Calculated properties

L10 FeNi (P4/mmm)
functional: r2SCAN
Fe atomic magnetic moment μ(Fe): 2.95 μ_B
Ni atomic magnetic moment μ(Ni): 0.76 μ_B
observed: Fe0.5Ni0.5 (alloy, Fm-3m): ordered moment 2.6 μB (for Fe, neutron diffraction and magnetometry), ordered moment 0.67 μB (for Ni, neutron diffraction and magnetometry)

Ca2Au3Ga6 (P-62m)
functional: r2SCAN
worst-axis ρ0λ: 29.4 ×10⁻¹⁶ Ω m²

Rb2VIBr5 (Imm2)
functional: r²SCAN+U+rVV10
magnetic ordering (Curie) temperature: 2.7 K
T_ord (mean field): 3.5 K
θCW: 3.5 K
width of the magnon spectrum: 3.7 meV
spin wave stiffness D: 16 meV Å²
exchange stiffness: 0.02 pJ/m

Ba5Y3S8 (R-3m)
functional: r2SCAN
bulk modulus B: 61 GPa